First-principles data

At the r2SCAN level, Pb$_{2}$CdSe$_{3}$ (P$\bar{3}$m1) shows a unit cell volume of 163.3 Å³ and a number of atoms in the cell of 6.
According to MACE-MPA-0 (machine-learned potential), Ru5Ni3 (C2/m) has a unit cell volume of 205.9 Å³ and a number of formula units Z of 2.
At the r2SCAN level, PtAgSn6 (R-3) shows a unit cell volume (hexagonal axes) of 604.8 Å³ and a number of atoms in the cell of 24.
At the MACE-MPA-0 (machine-learned potential) level, K$_{2}$NaSb (F$\bar{4}$3m) shows a unit cell volume (Z = 4) of 524.5 Å³ and a volume per atom of 32.78 Å³.
At the PET-OMat-S (machine-learned potential) level, ZrAuAl (Cmcm) shows a unit cell volume of 221.4 Å³ and a number of formula units Z of 4.
According to r²SCANh, Ge$_{23}$SbO$_{48}$ (C2) has a unit cell volume of 1976 Å³ and a number of atoms in the cell of 144.
At the MACE-MPA-0 (machine-learned potential) level, U3Si (I4/mcm) shows a unit cell volume of 302.9 Å³ and a number of formula units Z of 4.
At the PBE+D3(BJ) level, NbWS$_{4}$ (P$\bar{6}$m2) shows a unit cell volume (Z = 1) of 107.9 Å³.